Computed values

| formula | space group | system | functional | remark | result |
|---|---|---|---|---|---|
| Zn2PtO4 | Imma, #74 | - | r2SCAN meta-GGA | - | electron density-of-states effective mass 0.47 m_e; conduction band effective density of states N_c at room temperature 8e+18 cm^-3; ΔE to next CB 0.99 eV; hole effective mass m_p* 1.6 m_e; hole density-of-states effective mass 1.9 m_e; 300 K effective density of valence-band states N_V 6.5e+19 cm^-3 |
| ReBrCl3 | Pbca, #61 | - | r2SCAN+rVV10 | - | largest site-resolved magnetic moment 1.63 μB; energy of the lowest non-ferromagnetic order relative to the ferromagnetic state -12 meV per magnetic atom |
| Re3S4Se2 | P3m1, #156 | - | LAK | - | D(E) averaged from about 0.2 eV below to about 0.2 eV above E_F 0.896 states/eV per atom |
| Si26.1Al13.5O36.2N24.2 glass | - | - | r2SCAN+rVV10 | a learned potential made the glass | mass density (ρ) 2.855 g/cm³; Young's modulus 155.408 GPa; average coordination number of the cations 4.068; mean bond length 1.735 Å; E_form -2.183 eV per atom |
| MgMn2F6 | R-3, #148 | T/K = 300 | r2SCAN+U | - | a-axis κ_ph within one 100 nm crystallite 1.9 W m⁻¹ K⁻¹; lattice thermal conductivity along the b axis within a single 100 nm grain 1.9 W m⁻¹ K⁻¹; intragranular κ_lat along the c axis (grain size 100 nm) 3.4 W m⁻¹ K⁻¹ |
| Nd3BeCrS7 | P63, #173 | - | r2SCAN meta-GGA | - | electron band mass 3.60 m_e |
| Ba3Pt4Bi4 | Immm, #71 | - | r2SCAN+rVV10 | - | density of states at the Fermi level with spin-orbit coupling 0.46 per eV per atom |
| Sr2Pd4Bi3Sb | P-4m2, #115 | - | r2SCAN+rVV10 | - | real part of the dielectric function at 633 nm -6.5; dielectric loss factor ε″ at 633 nm wavelength 8.0 |
| K2UBr6 | P-31m | - | r2SCAN+rVV10 | - | E_above_hull 49 meV/atom; cohesive energy 3.63 eV per atom; calculated density 3.80 g/cm³; formation enthalpy with spin-orbit coupling -1.751 eV per atom |
| CrMn2Cu | Fm-3m, #225 | - | DFT (PBEsol) | doubtful | mean atomic volume 11.4 Å³/atom |
| Ta2Ga3 | C2/m, #12 | - | r2SCAN meta-GGA | - | plasma frequency 4.27 eV; rms Fermi velocity ⟨v_F²⟩^(1/2) 5.52 ×10⁵ m/s; figure of merit ρ_0λ 15.8 ×10⁻¹⁶ Ω m²; min. plasma freq. 3.44 eV; largest intraband plasma frequency 4.77 eV; ρ_0λ along the best axis 12.7 ×10⁻¹⁶ Ω m² |
| Nb2Ir2GaSb | I-42d, #122 | hydrogen in an interstitial position, in the growth regime where the defect forms most readily | r2SCAN with HSE06 band edges | - | formation energy ΔE_f with the Fermi level at the center of the bandgap 1.04 eV |
| Hf5C4N | R-3m, #166 | - | DFT (PBEsol) | - | elastic constant C33 494.4 GPa; elastic constant C44 207.1 GPa; VRH Poisson's ratio 0.190; polycrystalline P-wave velocity 6.287 km s⁻¹; polycrystalline transverse sound velocity 3.891 km s⁻¹; Debye temperature from elastic constants 556.6 K |
| Y2Pd3AuSn4 | P-4m2, #115 | - | r2SCAN meta-GGA | metallic, and in good metals electrons carry most of the heat | speed of longitudinal sound waves 3.77 km s⁻¹; transverse sound velocity 1.46 km s⁻¹; v_m 1.65 km s⁻¹; T_Debye 176 K; κ_L,min 0.47 W m⁻¹ K⁻¹ |
| Ca2CuAu2 | Immm, #71 | - | r2SCAN meta-GGA | - | unscreened Drude plasma energy 5.20 eV; minimum unscreened ħω_p over polarizations 4.18 eV; lowest plasmon energy ħω_pl 8.42 eV; −ε′/ε″ (633 nm) 1.8; solar absorptance at zero transmittance 31 %; luminous transmittance of a 10 nm thick film 52 % |
| La3InO6 | Cmc21, #36 | - | r2SCAN meta-GGA | - | La 5d electron count per atom (filled states) 1.1; La 5d-band center vs. VBM (occupied states) -1.74 eV; La 4f electron count per atom (filled states) 0.2; La 4f-band center vs. VBM (occupied states) -0.89 eV; In 5s electron count per atom (filled states) 0.6; In 5s-band center vs. VBM (occupied states) -4.26 eV |
| CuPSe3 | C2/m, #12 | - | r2SCAN+rVV10 | - | energy cost of exfoliation per unit area (ΔE_exf) 16.7 meV/Å²; energy of exfoliation 56 meV/atom; E_exf (lower-energy stacking) 16.9 meV/Å²; monolayer ionization energy 5.68 eV |
| HfNbRh6 | P4/mmm, #123 | neutral hafnium-on-rhodium antisite defect (site 1 of 2), 32 atoms per supercell | DFT (PBEsol) | - | D(E) averaged from about 0.4 eV below to about 0.4 eV above E_F 0.703 states/eV per atom |
| Ga2AlAsTe3 | Cm | at 600 K | r2SCAN+rVV10 | - | a-axis κ_ph within one 100 nm crystallite 1.5 W m⁻¹ K⁻¹; lattice thermal conductivity along the b axis within a single 100 nm grain 3.1 W m⁻¹ K⁻¹; intragranular κ_lat along the c axis (grain size 100 nm) 1.5 W m⁻¹ K⁻¹ |
| Hf2CoB2 | Cmmm, #65 | - | r2SCAN meta-GGA | - | density of states at the Fermi level 0.36 per eV per atom |
| CaPtBi | Pnma, #62 | - | r2SCAN meta-GGA | - | stiffness coefficient c44 33.0 GPa; stiffness coefficient c55 29.8 GPa; stiffness coefficient c66 23.2 GPa |
| infinite-layer SrCuO2 | - | rhenium replacing strontium, on 1 of 8 sublattice sites | DFT-LDA | - | D(E) averaged from about 0.4 eV below to about 0.4 eV above E_F 0.233 states/eV per atom; spin polarisation near the Fermi level -5.08 % |
| CrTi2S4 | C2/m | - | r2SCAN meta-GGA | - | formation enthalpy -1.45 eV per atom |
| Ba2NiRuGa6 | R-3m, #166 | - | r2SCAN meta-GGA | - | incompressibility 76 GPa |